DFT results

Task: estimate the hybrid DFT (HSE06) result for triclinic Br5 Cl1 Os1 (P-1).
Answer: calculated direct gap E_g^dir 0.79 eV

Q: What does DFT (r2SCAN) give for trigonal Ag4 In2 Mg3 (P-3m1)?
A: The average volume per atom is 18.9 Å³ per atom.

Q: What does DFT (PBEsol) give for Ca2RuZn6 (P-3m1)?
A: The average DOS within approximately ±0.2 eV of the Fermi level is 0.399 states/eV per atom, the Hill-averaged shear modulus G_H is 29.04 GPa, the Hill-averaged Young's modulus is 76.84 GPa, the elastic constant C11 is 114.2 GPa, the elastic constant C12 is 36.03 GPa and the elastic constant C13 is 61.70 GPa.

Task: estimate the r2SCAN+rVV10 result for CsTa4S8 (R-3m).
Answer: Drude plasma energy ħΩ_p 3.69 eV, √⟨v_F²⟩ 4.80 ×10⁵ m/s, figure of merit ρ_0λ 19.2 ×10⁻¹⁶ Ω m², plasma frequency along the direction where it is lowest 0.41 eV, largest intraband plasma frequency 4.50 eV and resistivity scaling figure of merit ρλ for the best axis 12.9 ×10⁻¹⁶ Ω m²